crystal  functional  remark  result
TaN (10-11) (P-6m2)/PbCl2 (001) (Pnma)  r²SCAN+rVV10  this method failed a lab check: work of separation  W_sep 1.82 J m⁻²
Si3Ge (112) (P-4m2) [diamond structure (110)]/ScNiBi (110) (F-43m)  r²SCAN+rVV10  -  W_sep 2.06 J m⁻²; minimum interfacial distance 2.26 Å; dipole potential step across the interface 1.13 eV
NbN (100) (Fm-3m)/BaSrTi2O6 (100) (I4mm) [perovskite (110)]  r²SCAN+rVV10  this method failed a lab check: work of separation  W_sep 1.51 J m⁻²
TiN (100) (Fm-3m)/AcH2 (111) (Fm-3m)  r²SCAN+rVV10  -  W_sep 1.15 J m⁻²; minimum interfacial distance 2.00 Å; work function of TiN minus that of AcH2 0.49 eV
Im-3m W(110) on P63mc CdS(10-10)  r²SCAN+rVV10  this method failed a lab check: work of separation  W_sep 1.93 J m⁻²
Pd (111)/polar orthorhombic hafnia-structured HfO2 (110) stack  r²SCAN+rVV10  this method failed a lab check: a work of adhesion's change between two substrates  W_sep 1.68 J m⁻²; effective work of adhesion min(W_sep, 2γ_metal) 1.68 J m⁻²; Young–Dupré contact angle 96 degrees
Fm-3m SrSe(100) on F-43m GaP(100)  r²SCAN+rVV10  -  W_sep 0.58 J m⁻²; minimum interfacial distance 2.51 Å; dipole potential step across the interface -1.27 eV
Ru5Si3 (010) (Pbam)/HfSiS (001) (P4/nmm)  r²SCAN+rVV10  -  W_sep 1.37 J m⁻²; minimum interfacial distance 2.28 Å; work function of Ru5Si3 minus that of HfSiS 0.03 eV
Cu3Sn (001) (Pmmn)/MgPd (110) (Pm-3m)  r²SCAN+rVV10  -  W_sep 2.22 J m⁻²; minimum interfacial distance 2.56 Å; work function of Cu3Sn minus that of MgPd 0.46 eV
Sn (100)/N-ended Ta2N (11−21) stack  r²SCAN+rVV10  -  W_sep 1.21 J m⁻²; effective work of adhesion min(W_sep, 2γ_metal) 1.19 J m⁻²; film–substrate separation 1.99 Å
In (110) (I4/mmm)/Nb2Se (100) (C2/m), coincidence cell 4  r²SCAN+rVV10  -  W_sep 1.37 J m⁻²; minimum interfacial distance 2.90 Å; work function of In minus that of Nb2Se 0.0350 eV
ScAl3 (100) (Pm-3m)/BaHfN2 (001) (P4/nmm), coincidence cell 2  r²SCAN+rVV10  this method failed a lab check: work of separation  W_sep 0.582 J m⁻²
Ba2NF (0001) (R-3m)/MoTe2 (0001) (P6_3/mmc)  r²SCAN+rVV10  -  W_sep 0.400 J m⁻²; minimum interfacial distance 3.02 Å
Cr (110)/YTaO4 (−111) stack  r²SCAN+rVV10  this method failed a lab check: a work of adhesion's change between two substrates  W_sep 1.52 J m⁻²; effective work of adhesion min(W_sep, 2γ_metal) 1.52 J m⁻²; Young–Dupré contact angle 121 degrees
CaF2 (111) (Fm-3m)/GeSb2Te4 (0001) (R-3m)  r²SCAN+rVV10  -  W_sep 0.208 J m⁻²; minimum interfacial distance 3.29 Å; dipole potential step across the interface -0.155 eV
Cr3C (010) (Pnma)/YNi2 (111) (Fd-3m)  r²SCAN+rVV10  -  W_sep 4.22 J m⁻²; minimum interfacial distance 2.29 Å
P-6m2 WC(10-10) on Fm-3m ZrB12(110)  r²SCAN+rVV10  -  W_sep 4.39 J m⁻²; minimum interfacial distance 1.58 Å; work function of WC minus that of ZrB12 0.497 eV
BaTiO3 (100) (P4mm)/WSe2 (0001) (P6_3/mmc)  r²SCAN+rVV10  -  W_sep 0.519 J m⁻²; minimum interfacial distance 2.96 Å
Y2C (0001) (R-3m)/Mg (0001) (P6_3/mmc)  r²SCAN+rVV10  -  W_sep 1.70 J m⁻²; minimum interfacial distance 3.22 Å; work function of Y2C minus that of Mg 0.108 eV
Cmcm TaB(010) on Pm-3m LaZn(110)  r²SCAN+rVV10  -  W_sep 3.74 J m⁻²; minimum interfacial distance 2.53 Å; work function of TaB minus that of LaZn 1.47 eV
WC (10-10) (P-6m2)/AgGaS2 (101) (I-42d)  r²SCAN+rVV10  this method failed a lab check: work of separation  W_sep 1.53 J m⁻²
Fm-3m DyH2(110) on F-43m YNiBi(110)  r²SCAN+rVV10  this method failed a lab check: work of separation  W_sep 1.40 J m⁻²
RuO2 (101) (P4_2/mnm)/Ru (0001) (P6_3/mmc)  r²SCAN+rVV10  -  W_sep 3.14 J m⁻²; minimum interfacial distance 1.93 Å; work function of RuO2 minus that of Ru 0.145 eV
TiC (100) (Fm-3m)/IrSi (101) (Pnma)  r²SCAN+rVV10  -  W_sep 2.69 J m⁻²; minimum interfacial distance 1.93 Å; work function of TiC minus that of IrSi -0.753 eV
Fm-3m TiN(100) on Fdd2 TiP2S6(110)  r²SCAN+rVV10  this method failed a lab check: work of separation  W_sep 0.813 J m⁻²
Pd20Te7 (11-20) (R-3)/TiSi (210) (Pnma)  r²SCAN+rVV10  -  W_sep 2.70 J m⁻²; minimum interfacial distance 2.30 Å; work function of Pd20Te7 minus that of TiSi 0.425 eV
LiI (100) (Fm-3m)/Ag2SO4 (001) (Fddd)  r²SCAN+rVV10  -  W_sep 0.69 J m⁻²; minimum interfacial distance 1.90 Å; dipole potential step across the interface -0.58 eV
Cr2O3 (0001) (R-3c)/CuI (0001)A (P6_3mc)  r²SCAN+rVV10  -  W_sep 0.695 J m⁻²; minimum interfacial distance 2.04 Å; dipole potential step across the interface -0.937 eV
GeSb2Te4 (0001) (R-3m)/YVO4 (100) (I4_1/amd)  r²SCAN+rVV10  -  W_sep 0.313 J m⁻²; minimum interfacial distance 3.13 Å; dipole potential step across the interface -0.227 eV
VIr3 (110) (Pm-3m)/SnO2 (100) (P4_2/mnm)  r²SCAN+rVV10  this method failed a lab check: work of separation  W_sep 2.68 J m⁻²
ThTe (110) (Pm-3m)/V2Se9 (110) (C2/c)  r²SCAN+rVV10  this method failed a lab check: work of separation  W_sep 1.98 J m⁻²
Ag (111) (Fm-3m)/Cr3C (010) (Pnma)  r²SCAN+rVV10  -  W_sep 3.22 J m⁻²; minimum interfacial distance 2.56 Å; work function of Ag minus that of Cr3C -0.229 eV